{"compound": "Cu₂AsO₄", "space_group": "I4₁/amd", "method": "DFT-r2SCAN", "G-modulus [GPa]": 28.3, "Young's modulus E [GPa]": 76.2, "Poisson's ratio": 0.35, "calculated density [g cm⁻³]": 5.57, "B [GPa]": 35.2, "Ranganathan–Ostoja-Starzewski anisotropy index": 5.8}
{"compound": "YCoNiGe2", "space_group": "I-4m2", "method": "DFT-r2SCAN", "real part ε_1 of the complex permittivity for 633 nm light": -0.98, "imaginary part of the dielectric function at 633 nm": 12}